Simulation summary

Zn4SeS2Te (Cm) | MGGAC | calculated minimum direct band gap: 1.777 eV
SnAu₁₄Sb (Amm2) | r2SCAN | Au 5d contribution to N(EF) in states per eV per Au atom: 0.092 | Sn 5s contribution to N(EF) in states per eV per Sn atom: 0.049 | Sn 5p contribution to N(EF) in states per eV per Sn atom: 0.55 | Sb 5s contribution to N(EF) in states per eV per Sb atom: 0.058 | Sb 5p contribution to N(EF) in states per eV per Sb atom: 0.60